{"compound": "Ta2Mo5", "space_group": "#139", "method": "SevenNet-l3i5 (machine-learned potential)", "unit cell volume [Å³]": 230.8, "number of atoms in the cell": 14}
{"compound": "Mg2Zn3HgO6", "space_group": "#5", "method": "PBEsol", "unit cell volume (24 atoms) [Å³]": 250.0}
{"compound": "MgScRhPt", "space_group": "#216", "method": "PBEsol", "unit cell volume [Å³]": 251.9, "number of formula units Z": 4, "volume per atom [Å³]": 15.74}
{"compound": "FeCo5", "space_group": "#123", "method": "PBEsol", "unit cell volume (6 atoms) [Å³]": 63.33}
{"compound": "W5Rh", "space_group": "#123", "method": "PBEsol", "unit cell volume [Å³]": 92.61, "number of formula units Z": 1}
{"compound": "Cd2HgTe3", "space_group": "I-4m2", "method": "PBEsol", "unit cell volume [Å³]": 412.6, "number of formula units Z": 2, "volume per atom [Å³]": 34.39}
{"compound": "SnS2 (tin disulfide)", "space_group": "#87", "method": "PBEsol", "unit cell volume (24 atoms) [Å³]": 637.2}
{"compound": "TcSb2", "space_group": "#58", "method": "r2SCAN", "unit cell volume (6 atoms) [Å³]": 134.6, "volume per atom [Å³]": 22.44}
{"compound": "HfZrS2Se2", "space_group": "#1", "method": "rVV10", "unit cell volume [Å³]": 585.5, "number of formula units Z": 4, "volume per atom [Å³]": 24.40}
{"compound": "Sn3N4 (tin nitride)", "space_group": "#220", "method": "r2SCAN", "unit cell volume [Å³]": 417.4, "number of atoms in the cell": 28}
{"compound": "AlBrI2", "space_group": "P-1", "method": "rVV10", "unit cell volume (8 atoms) [Å³]": 303.8}
{"compound": "PrMn2Fe2Sn2", "space_group": "#58", "method": "PBE", "unit cell volume [Å³]": 259.6, "number of atoms in the cell": 14, "volume per atom [Å³]": 18.54}
{"compound": "HfNb2C2Si", "space_group": "#156", "method": "PBE", "unit cell volume (6 atoms) [Å³]": 82.45}
{"compound": "Ca2PbIrO6", "space_group": "P21", "method": "HSE06", "unit cell volume (Z = 2) [Å³]": 266.0, "volume per atom [Å³]": 13.30}
{"compound": "Na3Tl3OsO8", "space_group": "C2/m", "method": "r2SCAN", "unit cell volume [Å³]": 868.8, "number of atoms in the cell": 60}
{"compound": "Ti2OsO6", "space_group": "P21/c", "method": "r2SCAN+U", "unit cell volume (Z = 2) [Å³]": 190.4, "volume per atom [Å³]": 10.58}
{"compound": "Zn3SiAs2Se2", "space_group": "#115", "method": "HSE06", "unit cell volume (8 atoms) [Å³]": 179.2, "volume per atom [Å³]": 22.40}
{"compound": "Cd2SnGeO6", "space_group": "R3", "method": "PBEsol", "unit cell volume (hexagonal axes, 30 atoms) [Å³]": 340.3}
{"compound": "Pb4Se2TeS", "space_group": "#8", "method": "PET-OMAD-S (machine-learned potential)", "unit cell volume [Å³]": 462.6, "number of formula units Z": 2}
{"compound": "hcp cadmium", "method": "r2SCANh", "unit cell volume (2 atoms) [Å³]": 43.38, "volume per atom [Å³]": 21.69}
{"compound": "Zr2N2Po", "space_group": "#15", "method": "r2SCAN", "unit cell volume [Å³]": 388.2, "number of atoms in the cell": 20}
{"compound": "Rb2NbSeCl5", "space_group": "#107", "method": "vdW-DF3-opt1", "unit cell volume [Å³]": 491.2, "number of formula units Z": 2}
{"compound": "SrPd2Sn3", "space_group": "#12", "method": "r2SCAN", "unit cell volume (36 atoms) [Å³]": 847.1}
{"compound": "Re2H", "space_group": "#164", "method": "PBE", "unit cell volume [Å³]": 31.62, "number of atoms in the cell": 3, "volume per atom [Å³]": 10.54}
{"compound": "NaCu4As2", "space_group": "P-3m1", "method": "r2SCAN", "unit cell volume (7 atoms) [Å³]": 118.4}
{"compound": "cubic barium metaplumbate", "method": "PBEsol", "unit cell volume [Å³]": 78.64, "number of atoms in the cell": 5}
{"compound": "C6H2BrF3", "space_group": "#7", "method": "r2SCAN+rVV10", "unit cell volume (24 atoms) [Å³]": 298.3, "volume per atom [Å³]": 12.43}
{"compound": "CsVSSe2", "space_group": "#2", "method": "HSE06", "unit cell volume (10 atoms) [Å³]": 307.7, "volume per atom [Å³]": 30.77}
{"compound": "Ca3Ag2Al", "space_group": "#123", "method": "r2SCAN+SOC", "unit cell volume (6 atoms) [Å³]": 151.4, "volume per atom [Å³]": 25.23}
{"compound": "Be3ZnO4", "space_group": "#38", "method": "PBE", "unit cell volume [Å³]": 138.3, "number of atoms in the cell": 16, "volume per atom [Å³]": 8.645}
{"compound": "Ga2SSe2", "space_group": "Imm2", "method": "r2SCAN", "unit cell volume [Å³]": 242.6, "number of atoms in the cell": 10}
{"compound": "HfWZr2Si4", "space_group": "#25", "method": "r2SCAN", "unit cell volume [Å³]": 138.3, "number of formula units Z": 1}